Computed values

Within DFT-r2SCAN, the Ag_Ti defect in glassy TiO2 (averaged over sites) (remark: the same calculation in HSE06 failed its lab check; a learned potential made the glass) is found to have a (0/-1) thermodynamic transition level above the valence band edge of 0.83 eV, a (-1/-2) thermodynamic transition level above the valence band edge of 1.23 eV, a (-2/-3) thermodynamic transition level above the valence band edge of 1.46 eV, a (0/-2) thermodynamic transition level above the valence band edge of 1.03 eV and a (-1/-3) thermodynamic transition level above the valence band edge of 1.35 eV.

Within r²SCAN with HSE06 band edges, N on O's site in Sb2(SO4)3 (P21/c) (site 4e at 0.16 0.56 0.4) is found to have a (+1/0) thermodynamic transition level above the valence band edge of 1.20 eV, a (+1/0) thermodynamic transition level below the conduction band edge of 4.38 eV, a (0/-1) thermodynamic transition level above the valence band edge of 1.30 eV and a (0/-1) thermodynamic transition level below the conduction band edge of 4.28 eV.

The N_Se defect in K3NbSe4 (#62) (Wyckoff position 4c at (0.19, 0.25, 0.76)) was studied in r²SCAN+rVV10 with HSE06 band edges (remark: further charges may be stable), where its (0/-1) thermodynamic transition level above the valence band edge equals 0.94 eV and its (0/-1) thermodynamic transition level below the conduction band edge equals 1.72 eV.

Within r²SCAN+rVV10 with HSE06 band edges, the Al_Be defect in Cd3BeTe4 (#215) is found to have a (+1/0) thermodynamic transition level above the valence band edge of 2.08 eV and a (+1/0) thermodynamic transition level below the conduction band edge of 0.02 eV.

Within r²SCAN with HSE06 band edges, the N_O defect in magnesium monoxide (MgO) is found to have a (+2/+1) thermodynamic transition level above the valence band edge of 0.37 eV, a (+2/+1) thermodynamic transition level below the conduction band edge of 6.17 eV, a (+1/0) thermodynamic transition level above the valence band edge of 1.25 eV, a (+1/0) thermodynamic transition level below the conduction band edge of 5.30 eV, a (0/-1) thermodynamic transition level above the valence band edge of 2.63 eV and a (0/-1) thermodynamic transition level below the conduction band edge of 3.91 eV.

Ba on Rb's site in Rb2Hg3S4 (Ibam) was studied in r²SCAN+rVV10 with HSE06 band edges, where its (+1/-1) thermodynamic transition level above the valence band edge equals 2.29 eV and its (+1/-1) thermodynamic transition level below the conduction band edge equals 0.44 eV.

Within r²SCAN with HSE06 band edges, the Na_i defect in KNaS (#62) is found to have a (+1/0) thermodynamic transition level above the valence band edge of 3.54 eV and a (+1/0) thermodynamic transition level below the conduction band edge of 0.07 eV.

The Cl_O defect in fergusonite lanthanum orthoniobate (8f site at (0.24, 0.47, 0.18)) was studied in r²SCAN with HSE06 band edges (remark: further charges may be stable), where its (+1/0) thermodynamic transition level above the valence band edge equals 3.82 eV.

Within DFT-HSE06, the V_Ga defect in RuGa2 (#70) is found to have a (0/-1) thermodynamic transition level above the valence band edge of 0.00 eV, a (0/-1) thermodynamic transition level below the conduction band edge of 0.58 eV, a (-1/-2) thermodynamic transition level above the valence band edge of 0.00 eV, a (-1/-2) thermodynamic transition level below the conduction band edge of 0.58 eV, a (-2/-3) thermodynamic transition level above the valence band edge of 0.00 eV and a (-2/-3) thermodynamic transition level below the conduction band edge of 0.58 eV.

The (S_O–Li_i) defect complex in m-hafnium(IV) oxide was studied in PBE0 (remark: S_O–Li_i(+5) may not be converged; a level of S_O–Li_i may be missing), where its (+5/+3) thermodynamic transition level above the valence band edge equals 1.70 eV.

Within r²SCAN+rVV10 with HSE06 band edges, the Cr_W defect in 2H-tungsten(IV) selenide is found to have a (0/-1) thermodynamic transition level above the valence band edge of 1.01 eV and a (0/-1) thermodynamic transition level below the conduction band edge of 0.49 eV.

The Nb_Zr defect in monoclinic zirconium(IV) oxide (#14) was studied in DFT-HSE06, where its (+1/0) thermodynamic transition level above the valence band edge equals 3.66 eV, its (+1/0) thermodynamic transition level below the conduction band edge equals 1.60 eV, its (0/-1) thermodynamic transition level above the valence band edge equals 4.32 eV and its (0/-1) thermodynamic transition level below the conduction band edge equals 0.93 eV.

Tm vacancy in TmOI (P4/nmm) was studied in r²SCAN+rVV10 with HSE06 band edges (remark: further charges may be stable; 4f levels left out), where its (-2/-3) thermodynamic transition level above the valence band edge equals 1.24 eV and its (-2/-3) thermodynamic transition level below the conduction band edge equals 3.04 eV.

The Pt_Ta defect in Ta2Pt3Se8 (#55) was studied in r²SCAN with HSE06 band edges, where its (+2/+1) thermodynamic transition level above the valence band edge equals 0.22 eV, its (+2/+1) thermodynamic transition level below the conduction band edge equals 0.95 eV, its (+1/0) thermodynamic transition level above the valence band edge equals 0.51 eV, its (+1/0) thermodynamic transition level below the conduction band edge equals 0.65 eV, its (0/-1) thermodynamic transition level above the valence band edge equals 0.86 eV and its (0/-1) thermodynamic transition level below the conduction band edge equals 0.31 eV.

Interstitial O in MgCd3O4 (P-43m) was studied in DFT-HSE06, where its (+1/0) thermodynamic transition level above the valence band edge equals 0.91 eV and its (+1/0) thermodynamic transition level below the conduction band edge equals 0.92 eV.

Cu vacancy in CuNiSbS3 (P212121) was studied in DD-RSH-CAM, where its (0/-1) thermodynamic transition level above the valence band edge equals 0.02 eV and its (0/-1) thermodynamic transition level below the conduction band edge equals 1.75 eV.